With r2SCAN, we obtain for hexagonal Pb2Lu (P6222, hexagonal) a D_calc of 11.84 g/cm³, a decomposition energy ΔEd (compound minus competing phases) of 80 meV atom⁻¹, an atomization energy per atom of 3.59 eV atom⁻¹ and an electronic DOS g(EF) of 0.69 per eV per atom.
With r2SCAN, we obtain for hexagonal SnAuBa (P-6m2, hexagonal) a D_calc of 7.96 g/cm³, an atomization energy per atom of 3.69 eV atom⁻¹ and an electronic DOS g(EF) of 0.67 per eV per atom.
With r2SCAN, we obtain for tetragonal Os2SrP2 (I4/mmm, tetragonal) a D_calc of 9.42 g/cm³, a decomposition energy ΔEd (compound minus competing phases) of -72 meV atom⁻¹, an atomization energy per atom of 5.69 eV atom⁻¹ and an electronic DOS g(EF) of 0.35 per eV per atom.
Calculations on triclinic (H3O)H2SO4(HSO4)·H2O (P1, triclinic) (without spin polarization) with r2SCAN yield a D_calc of 1.78 g/cm³ and an atomization energy per atom of 3.81 eV atom⁻¹.
Calculations on tetragonal BiCs3Br6 (P42/m, tetragonal) with r2SCAN+rVV10 yield a D_calc of 4.70 g/cm³, a decomposition energy ΔEd (compound minus competing phases) of -16 meV atom⁻¹ and an atomization energy per atom of 3.01 eV atom⁻¹.
Calculations on CoPt2O6 (P-31m) with r2SCAN yield a D_calc of 8.68 g/cm³ and an atomization energy per atom of 4.39 eV atom⁻¹.
Calculations on orthorhombic Cu3Se2S (Cmcm, orthorhombic) with r2SCAN+rVV10 yield a D_calc of 5.78 g/cm³, a decomposition energy ΔEd (compound minus competing phases) of -19 meV atom⁻¹, an atomization energy per atom of 3.71 eV atom⁻¹ and an electronic DOS g(EF) of 0.31 per eV per atom.
Calculations on cubic NiCoLiGe (F-43m, cubic) with r2SCAN yield a D_calc of 7.43 g/cm³, an atomization energy per atom of 3.95 eV atom⁻¹ and an electronic DOS g(EF) of 0.29 per eV per atom.
With r2SCAN+U, we obtain for monoclinic Sr2MnO4H (P21, monoclinic) a D_calc of 4.89 g/cm³, a decomposition energy ΔEd (compound minus competing phases) of 21 meV atom⁻¹ and an electronic DOS g(EF) of 0.08 per eV per atom.
With r2SCAN, we obtain for rhombohedral YB3C3 (R-3c, rhombohedral) a D_calc of 3.27 g/cm³, a decomposition energy ΔEd (compound minus competing phases) of 87 meV atom⁻¹, an atomization energy per atom of 6.85 eV atom⁻¹ and an electronic DOS g(EF) of 0.08 per eV per atom.
Calculations on tetragonal CdTcZr2 (P4/mmm, tetragonal) with r2SCAN yield a D_calc of 8.25 g/cm³, a decomposition energy ΔEd (compound minus competing phases) of -13 meV atom⁻¹, an atomization energy per atom of 5.00 eV atom⁻¹ and an electronic DOS g(EF) of 0.81 per eV per atom.
With r2SCAN+rVV10, we obtain for triclinic SnCsS3 (P-1, triclinic) a D_calc of 3.82 g/cm³, a decomposition energy ΔEd (compound minus competing phases) of -13 meV atom⁻¹ and an atomization energy per atom of 3.57 eV atom⁻¹. Experimentally, it has a density of 3.78 g/cm³ (triclinic, single crystal, X-ray density).
With PBEsol, we obtain for monoclinic SeO2 (Cc, monoclinic) a D_calc of 4.06 g/cm³. Experiment gives SeO2 (downeyite, P42/mbc) a density of 4.161 g/cm³ (X-ray).
Calculations on orthorhombic NpCrS3 (Pnma, orthorhombic) with r2SCAN yield a D_calc of 6.79 g/cm³ and an atomization energy per atom of 4.97 eV atom⁻¹.
With r2SCAN, we obtain for CaMgOsH6 (F-43m) a D_calc of 5.18 g/cm³, a decomposition energy ΔEd (compound minus competing phases) of 21 meV atom⁻¹ and an atomization energy per atom of 3.41 eV atom⁻¹.
Calculations on tetragonal Ta3Te2 (I4/mmm, tetragonal) with r2SCAN+rVV10 yield a D_calc of 11.86 g/cm³, a decomposition energy ΔEd (compound minus competing phases) of 7 meV atom⁻¹, an atomization energy per atom of 6.29 eV atom⁻¹ and an electronic DOS g(EF) of 0.45 per eV per atom.
With r2SCAN+rVV10, we obtain for tetragonal KIBr2 (P4/mmm, tetragonal) a D_calc of 3.46 g/cm³, a decomposition energy ΔEd (compound minus competing phases) of 61 meV atom⁻¹ and an atomization energy per atom of 2.33 eV atom⁻¹.
Calculations on monoclinic BeCuBr3 (C2/m, monoclinic) with r2SCAN+rVV10 yield a D_calc of 4.29 g/cm³, a decomposition energy ΔEd (compound minus competing phases) of 32 meV atom⁻¹ and an atomization energy per atom of 3.28 eV atom⁻¹.
With r2SCAN, we obtain for cubic IrSrNaH6 (F-43m, cubic) a D_calc of 4.96 g/cm³ and an atomization energy per atom of 3.32 eV atom⁻¹.
Calculations on monoclinic Ir2Y5 (C2/c, monoclinic) with r2SCAN yield a D_calc of 7.45 g/cm³, a decomposition energy ΔEd (compound minus competing phases) of -6 meV atom⁻¹, an atomization energy per atom of 5.66 eV atom⁻¹ and an electronic DOS g(EF) of 0.92 per eV per atom.
Calculations on orthorhombic ZnAu4RhLa3 (Amm2, orthorhombic) (without spin polarization) with r2SCAN yield a D_calc of 10.63 g/cm³, an atomization energy per atom of 4.41 eV atom⁻¹ and an electronic DOS g(EF) of 0.62 per eV per atom.
With r2SCAN+U+rVV10, we obtain for tetragonal Fe2Ca2O5 (I-42m, tetragonal) a D_calc of 3.93 g/cm³ and a decomposition energy ΔEd (compound minus competing phases) of 112 meV atom⁻¹. Measurements on Fe2Ca2O5 (Pnma) find a density of 4.01 g/cm³.
Calculations on tetragonal ScFe2Sr3O8 (P4/mmm, tetragonal) with r2SCAN yield a D_calc of 4.95 g/cm³, an atomization energy per atom of 5.58 eV atom⁻¹ and an electronic DOS g(EF) of 0.137 per eV per atom.
With PBEsol, we obtain for rhombohedral Hf2Ni3S2 (R-3m, rhombohedral) a D_calc of 9.960 g/cm³, an average distance from each atom to its closest neighbor of 2.341 Å, a lattice parameter a of 5.133 Å, a lattice constant c of 13.09 Å and an avg. 1NN shell distance (Hf site) of 2.614 Å.